Simulation summary

With PET-MAD-S 1.6 (machine-learned potential), we obtain for W$_{4}$Mo$_{3}$ (I4/mmm, No. 139) a volume of the unit cell of 222.5 Å³, a number of atoms in the cell of 14 and a volume per atom of 15.89 Å³.
Calculations on Ni$_{11}$Si$_{5}$ (Pm$\bar{3}$m, No. 221) with hybrid DFT (HSE06) yield a unit-cell volume of 168.8 Å³, a number of atoms in the cell of 16 and a volume per atom of 10.55 Å³.
Calculations on C15 HfZn2 (Fd-3m) with DFT (PBE) yield a unit-cell volume (Z = 8) of 397.0 Å³ and a volume per atom of 16.54 Å³.
Calculations on Ac$_{2}$Se$_{2}$Te (P$\bar{3}$m1, No. 164) with hybrid DFT (HSE06) yield a volume of the unit cell (5 atoms) of 178.9 Å³.